First-principles data

Within r²SCAN+U ΔSCF, scaled to measurement, strontium thioaluminate in No. 82 is found to have a predicted lowest 4f → 5d excitation energy of Eu²⁺ of 2.84 eV.